First-principles data

## B2NSb (C2/m)
rev-vdW-DF2 results
remark: doubtful: the cells may differ in a second way, such as a distortion that only some of them made, so their differences needn't come from the stated change
unit-cell volume: 206.8 Å³
number of formula units Z: 4

## tetragonal LaRh2Cu4 (I4/mmm)
DFT-HSE06 results
unit cell volume: 215.2 Å³
number of atoms in the cell: 14

## orthorhombic BaRhSiGe2 (Fmm2)
DFT-PBEsol results
cell volume V (Z = 4): 400.1 Å³
volume per atom: 20.01 Å³

## cubic WSi (P2_13)
DFT-r2SCAN results
unit cell volume (Z = 4): 114.8 Å³

## Hf2ZrC3 (I4/mmm)
MACE-MPA-0 (machine-learned potential) results
unit cell volume (12 atoms): 153.5 Å³
volume per atom: 12.79 Å³

## orthorhombic Zr2CuGe4 (Cmcm)
r2SCAN+rVV10 results
unit cell volume: 477.7 Å³
number of atoms in the cell: 28
volume per atom: 17.06 Å³

## In2Ga2Sb3As (P4mm)
PET-OMAD-S (machine-learned potential) results
unit cell volume: 194.8 Å³
number of formula units Z: 1
volume per atom: 24.36 Å³

## rhombohedral UCm6O12 (R-3)
DFT-r2SCAN results
cell volume (hexagonal axes, 57 atoms): 878.9 Å³
volume per atom: 15.42 Å³

## CsMg6Hf11Cd3ZnB30 (P31m)
DFT-r2SCAN results
volume of the unit cell (52 atoms): 685.9 Å³

## Ru5Co (P-3m1)
DFT-PBEsol results
unit cell volume: 154.5 Å³
number of formula units Z: 2

## Co2Rh5Pt (I4/mmm)
DFT-PBEsol results
conventional cell volume (16 atoms): 209.6 Å³
volume per atom: 13.10 Å³

## orthorhombic gallium bismide (GaBi) (Pbcm)
r2SCAN+rVV10 results
volume of the unit cell: 215.4 Å³
number of formula units Z: 4
volume per atom: 26.92 Å³

## hexagonal LiAlPBr (P6_3mc)
MACE-MPA-0 (machine-learned potential) results
unit cell volume (Z = 2): 208.0 Å³
volume per atom: 26.00 Å³

## orthorhombic CaSc4O6 (Cmcm)
DFT-r2SCAN results
unit cell volume (Z = 4): 510.4 Å³

## Co2AgCu2Al5 (Cm)
DFT-PBEsol results
unit cell volume: 272.9 Å³
number of atoms in the cell: 20

## chalcopyrite copper indium selenide
PET-OMat-S+D3(BJ) (machine-learned potential) results
unit-cell volume (16 atoms): 389.4 Å³
volume per atom: 24.34 Å³